Within r2SCAN+rVV10, C₁₀H₁₀Na₂O₈S₂ (P2₁/c, No. 14) is found to have a mean Bader charge (Na) of 0.90 e, a mean Bader charge (H) of 0.30 e, a mean Bader charge (C) of -0.05 e, a mean Bader charge (O) of -1.39 e and a mean Bader charge (S) of 3.40 e.

Within HSE06, KNaS (Pnma, No. 62) is found to have a calculated band gap of 2.55 eV.

Within r2SCAN+rVV10, Hg3GeO4 (P1) is found to have an electron effective mass of 0.58 electron masses.

Cu₂CdSiSe₄(010) on top of SrAgP(101̄0) was studied in r2SCAN+rVV10, where its work of separation equals 0.557 J/m², its shortest distance across equals 2.25 Å and its interface dipole equals 0.484 eV.

Pt₃Zn (Cmmm, No. 65) was studied in r2SCAN, where its absorption of a small sphere in water (400 to 700 nm) equals 17 μm²/μm³ and its absorption of a small sphere in water (700 to 1350 nm) equals 3.3 μm²/μm³.

Ti on Ta's site in InTa(PO4)2(SO4) (Cc) (in the growth that favours it most) was studied in r2SCAN with HSE06 band edges (remark: further charges may be stable), where its formation energy with Fermi level at valence band top (charge 0) equals 0.94 eV, its formation energy with Fermi level at valence band top (charge -1) equals 2.61 eV and its formation energy with Fermi level at valence band top (charge -2) equals 7.42 eV.

Within PBEsol+SOC, the (001) surface of FeSbTe (P21/c) (5.9 Å film) is found to have a largest spin moment on one atom of 1.985 μB and a largest orbital moment on one atom, in size of 0.087 μB.

potassium cuprate(III) (Cmcm, No. 63) (temperature: 300) was studied in Boltzmann equation in PET-MAD, on a structure that the potential relaxed and DFT didn't, where its mean lattice thermal conductivity at 300 K by the Boltzmann equation in a learned potential equals 4.04 W/(m K), its lattice thermal conductivity in its best direction at 300 K by the Boltzmann equation in a learned potential equals 9.31 W/(m K), its lattice thermal conductivity in its worst direction at 300 K by the Boltzmann equation in a learned potential equals 1.07 W/(m K), its ratio of the best direction's lattice thermal conductivity to the worst's at 300 K by the Boltzmann equation in a learned potential equals 8.73, its mean lattice thermal conductivity with one isotope of each element at 300 K by the Boltzmann equation in a learned potential equals 4.09 W/(m K) and its mean width of the phonons, as a share of their frequency, at 300 K by the Boltzmann equation in a learned potential equals 4.30 %.

Within r2SCAN, SrLa₁₂Sn₂TcO₂₄ (P1, No. 1) is found to have a formation energy of -3.25 eV per atom.

RbNaMgO₂ (C2/c, No. 15) was studied in AM05 (remark: without LO-TO splitting), where its highest zone-center phonon equals 542 cm⁻¹.

Ta2Ru (C2/m) (-2.4% uniaxial strain along [100]) was studied in HSE06, where its volume equals 16.4 Å³ per atom.

Li₂CePmSe₄ (P2/m, No. 10) was studied in r2SCAN shifted to the HSE06 gap (remark: 4f levels left out), where its calculated onset above band gap equals 0.30 eV, its onset of direct absorption at 10 per μm equals 4.40 eV, its direct absorption at 589 nm equals 0.00 per μm and its efficiency of an ideal solar cell 0.5 μm thick by direct absorption equals 7.8 %.

Oxygen-site fluorine in Li₈Nb₂O₉ (P1̄, No. 2) (2i Wyckoff site with reduced coordinates (0.02, 0.36, 0.86)) was studied in r2SCAN with HSE06 band edges (remark: further charges may be stable), where its emission width at 300 K (hole capture at charge 0) equals 0.75 eV.

Fe3PdAl4 (P2/m) was studied in r2SCAN, where its log moment slope with log volume equals 1.39 and its hydrostatic bulk modulus equals 130 GPa.

Within r2SCAN, a TiS/Ge(100) stack is found to have an interface energy of 1.00 J/m².

Within r2SCAN, YIn7 (Fm-3m) is found to have an interband ε2 (3 eV) of 9.0 and an interband ε2 (5 eV) of 3.0.